| Crystal | Space group | Case | Theory | Isomeric shift of Sn referred to CaSnO3 or SnO2 [mm/s] | Nuclear quadrupole splitting of Sn [mm/s] | Electric field gradient V_zz at Sn [×10²¹ V/m²] | Electric field gradient asymmetry η at the tin nucleus |
|---|---|---|---|---|---|---|---|
| SnNb6S8 | P-3 | recoil-free γ-ray resonance absorption by tin-119 | r²SCAN | 3.61 | 3.66 | -44.1 | 0.00 |